rhombohedral BaBiO3 [R-3, rhombohedral], Bi vacancy, 3b (0 0 0.5), allowed μi giving the lowest defect E_form by r2SCAN with HSE06 band edges (remark: further charges may be stable) -> formation energy in the +1 charge state with the Fermi level at the valence band maximum 2.57 eV, formation energy in the -1 charge state with the Fermi level at the valence band maximum 2.02 eV